Formula	Symmetry	System	Theory	Remark	Result
NbRh5	No. 65	-	DFT (r2SCAN)	-	field gradient Vzz (Nb) 2.45 ×10²¹ V/m²; field gradient's asymmetry (Nb) 0.37; quadrupole coupling size (Nb) 19.0 MHz; highest NQR line (Nb) 3.13 MHz
YbRu	No. 221	-	DFT (r2SCAN)	-	magnetic moment 0.00 μB/atom
Zr3TaNi2	No. 227	-	DFT (r2SCAN)	-	shear modulus 44 GPa; Young's modulus 120 GPa
defect chalcopyrite ZnGa2Se4	I-4	-	r2SCAN-L	-	volume 24.4 Å³/atom
alluaudite Na2MnFe2(PO4)3	-	-	r2SCAN+U	-	electron mass (along b) 5.6 m_e; electron mass (along c) 20 m_e
LaPt2CuGa	No. 119	-	DFT (r2SCAN)	-	bulk modulus 126 GPa
Rb2Np2TiS6	No. 12	-	r2SCAN+rVV10	-	site moments (Np) 3.44 μB; site moments (Ti) 0.46 μB
Pd5AuIn4	P4/mmm	+3% biaxial strain in the (100) plane	MS-B86bl	-	calculated band gap 0.00 eV
CaN2	I4/mmm	(001) surface, ending in N over Ca	DFT (r2SCAN)	-	surface energy 0.67 J/m2
La4Y2O9	No. 156	-	r2SCANh	-	calculated smallest direct gap 5.220 eV
MgAgAu4	No. 12	-	DFT (r2SCAN)	metallic, and in good metals electrons carry most of the heat	bulk over shear modulus 4.66; longitudinal sound speed 3.32 km/s; transverse sound speed 1.36 km/s; mean sound speed 1.53 km/s; Debye temperature 176 K; minimum lattice thermal conductivity 0.50 W/(m K)
BaNiPaSe4	No. 11	-	r2SCAN+rVV10	-	volume 24.5 Å³/atom
Pd9Ni2Te	P4/mmm	-	PBEsol+DMFT	-	largest lasting moment of a d shell in the paramagnet 0.759 μB; largest instantaneous moment of a d shell 1.044 μB
K2PdTeSe	No. 44	-	r2SCAN+rVV10	-	formation energy -0.98 eV/atom
SrSe3	No. 7	-	r2SCAN+rVV10	-	calculated least direct gap 0.77 eV
La2Pd4Al3Sn	No. 115	-	DFT (r2SCAN)	-	absorption of a small sphere in water (400 to 700 nm) 30 μm²/μm³; absorption of a small sphere in water (700 to 1350 nm) 5.1 μm²/μm³